Calculations on a Mo_Nb center in Nb₂O₁₃Se₄ [Pc] (site 2a at 0 0.0 0) with HSE06 yield an E(+/0) - E_VBM of 1.78 eV, an E_CBM - E(+/0) of 1.93 eV, an E(0/-) - E_VBM of 2.90 eV, an E_CBM - E(0/-) of 0.81 eV, an E(-/2-) - E_VBM of 3.08 eV and an E_CBM - E(-/2-) of 0.63 eV.
Calculations on Bi₂F₁₂Mn [P1] with HSE06 yield a max abs(m) in Mn atomic spheres of 2.47 Bohr magnetons.
With HSE06, we obtain for a Co_B center in zincblende boron nitride (12.5% Co) a calculated occupied-unoccupied gap of 0.000 eV, a net μ_spin per cell of 2 Bohr magnetons and a maximum spin magnetic moment on a single atom of 1.849 Bohr magnetons.
With MS1, we obtain for a Mn_Cu center in CuInMg₂S₄ [I4̄2m] (1 in 4) (remark: doubtful: the moment doesn't fit the electron count, so bands are partly filled on this k-mesh) a net μ_spin per cell of 4.381 Bohr magnetons and a maximum spin magnetic moment on a single atom of 4.217 Bohr magnetons.
Calculations on C34H31NO2 [P1] with HSE06 yield a calculated band gap E_g of 4.91 eV.
With r2SCAN+rVV10, we obtain for FMnSe [P3m1] (remark: has imaginary modes; without LO-TO splitting) a highest phonon wavenumber at q = 0 (without LO–TO splitting) of 313 cm⁻¹.
With HSE06, we obtain for I₆K₂LiY [Fm3̄m] a lowest optical phonon frequency at Γ (imaginary shown as negative) of -34.70 cm⁻¹.
Calculations on a Zn_Li center in Br₄Li₂Mg [Cmmm] with r2SCAN with HSE06 band edges yield a ZPL (h⁺ capture at q = 0) of 3.97 eV, a mean energy of the phonons coupled to hole capture by a centre of charge 0 of 19 meV and a peak emission energy E_em for hole capture at charge 0 (if radiative) of 2.81 eV.
With r2SCAN+rVV10, we obtain for C6H6N2O [P21/c] an electron effective mass of 4.30 m₀.
With HSE06, we obtain for Mg on Ti's site in anatase TiO2 [I41/amd] an E(0/2-) - E_VBM of 1.11 eV and an E_CBM - E(0/2-) of 2.54 eV.
With r2SCAN, we obtain for Ir₃Pt/a-HfSiO₄ (remark: a learned potential made the glass) a Φ_m,vac (separated metal slab) of 5.264 eV and a work of adhesion W_ad for rigid separation of 0.807 J m-2.
Calculations on C₂SiV₅ [Cmcm] with r2SCAN yield a magnetic moment of 0.00 μB/atom.
With r2SCAN+U, we obtain for huntite-type gadolinium chromium borate (at 600 K) a lattice thermal conductivity κ_L of 4.0 W m⁻¹ K⁻¹, an isotope-pure lattice thermal conductivity (LTC) of 4.1 W m⁻¹ K⁻¹, a lattice thermal conductivity at a grain size of 100 nm of 3.5 W m⁻¹ K⁻¹, a phonon thermal diffusivity of 1.1 mm²/s, a heat capacity at constant volume (C_v) of 3.56 MJ/(m³ K) and a heat-capacity-weighted anharmonic phonon linewidth as a percentage of frequency of 2.4.
With r2SCAN, we obtain for Ba₄C₅Ni₃ [C2/m] an intraband plasma frequency of 1.36 eV, a square root of the mean-square Fermi velocity of 2.11 ×10⁵ m/s, a ρ·λ of 62.6 ×10⁻¹⁶ Ω m², a minimum plasma frequency of 0.70 eV, a maximum plasma energy ħω_p of 1.83 eV and a ρ × λ (best axis) of 37.5 ×10⁻¹⁶ Ω m².
With HSE06, we obtain for TlFe(PO4)2 [C2/m] a max abs(m) in Fe atomic spheres of 4.04 Bohr magnetons.
With HSE06, we obtain for barium zirconium borate [R3̄] a calculated E_g^dir of 6.06 eV and a calculated electronic band gap E_g with SOC included of 6.05 eV.
Calculations on Ag₂RuY₅ [Pbam] with r2SCAN yield a mean Bader charge on yttrium atoms of 1.40 e, a mean Bader charge on ruthenium atoms of -2.92 e and a mean Bader charge on silver atoms of -2.03 e.
With r2SCAN, we obtain for BiNbO₆Ra₂ [R3̄] an electron effective mass m_n* (density of states) of 2.6 m₀, a conduction band effective density of states N_c at 300 K of 1e+20 cm⁻³, a ΔE to next CB of 0.10 eV, a hole mass of 0.39 m₀, a density-of-states mass m_d* for holes of 0.91 m₀ and a valence-band effective DOS at 300 K of 2.2e+19 cm⁻³.
With r2SCAN, we obtain for Cl₃H₆O₆Rb₃Te [R3̄c] a Pugh's ratio B/G of 2.35, a longitudinal speed of sound of 3.11 km/s, a transverse acoustic velocity of 1.62 km/s, a Debye-averaged speed of sound of 1.81 km/s, a T_D of 210 K and a theoretical minimum κ_L of 0.53 W m⁻¹ K⁻¹.
With HSE06, we obtain for the (101̄0) surface plane of Au₃Sc₄Sn [R3̄m] (5.6 Å film) (remark: doubtful: it includes the strain energy of another functional's geometry) a surface energy per unit area of 1.17 J m-2.
Calculations on cubic TmMg(100) grown on TiSi₂(111) (Fddd) with r2SCAN+rVV10 yield a work of separation of 3.22 J m-2, a minimum interfacial distance of 2.70 Å and a work function of the film minus that of the substrate of -1.42 eV.
Calculations on half-Heusler BiGdNi with r2SCAN yield a phonon free energy F_ph(50 K) of 21 meV/atom, a phonon free energy F_ph(100 K) of 15 meV/atom, a phonon free energy F_ph(200 K) of -10 meV/atom, a phonon free energy F_ph(298 K) of -47 meV/atom, a phonon free energy F_ph(600 K) of -204 meV/atom and a phonon free energy F_ph(1000 K) of -473 meV/atom.
Calculations on Ba₂InPd₂ [Fdd2] with r2SCAN yield an unscreened plasma energy of the conduction electrons of 2.25 eV, a lowest principal unscreened plasma frequency of 1.93 eV, a first (lowest) plasmon energy of 8.78 eV, a −ε_1/ε_2 at 633 nm of 0.40, a solar absorptance at zero transmittance of 45 % and a luminous transmittance T_lum for a 10 nm thin film of 39 %.
Calculations on F-43m NiMnSb(100) on Ia-3 AgSbF6(100) with r2SCAN+rVV10 (remark: this method failed a lab check: work of separation) yield a work of separation of 1.21 J m-2.
With r2SCAN, we obtain for Cu₆LaPd₆ [Immm] a (ρλ)_max (worst transport axis) of 22.8 ×10⁻¹⁶ Ω m².
Calculations on CSTiZr [P6₃mc] with r2SCAN yield a reflectance at 450 nm of 34 %, a reflectance at 550 nm of 42 %, a reflectance at 633 nm of 45 % and a reflectance at 650 nm of 47 %.
With optB86b-vdW, we obtain for tiemannite (mercury selenide) a long-wavelength transverse optical (TO) phonon frequency of 118 cm⁻¹. Measurements on HgSe (F-43m) find a zone-centre TO phonon of 130 cm⁻¹.
Calculations on Cu2HgSiSe4 [I-42m] with r2SCAN yield a shear modulus (VRH average) of 25.46 GPa, an isotropic Young's modulus in the Voigt–Reuss–Hill (VRH) scheme of 67.71 GPa, a C11 of 89.56 GPa, a C12 of 56.47 GPa and a C13 of 55.91 GPa.
Calculations on Mo₅Ta [C2/m] with r2SCAN yield a (ρλ)_max (worst transport axis) of 8.60 ×10⁻¹⁶ Ω m².
With r2SCAN, we obtain for C₂ZnZr₄ [Cmcm] a formation energy from the elements of -0.69 eV atom⁻¹.
Calculations on a Ga_P center in Ca₃Ga₂P₄ [C2/c] (site 8f at 0.11 0.33 0.48) with DD-RSH-CAM yield an E(-/2-) - E_VBM of 1.26 eV and an E_CBM - E(-/2-) of 0.58 eV.
Calculations on SrNi4Sn12 [Im-3] with r2SCAN yield a N(E_F) including spin-orbit coupling of 0.44 per eV per atom.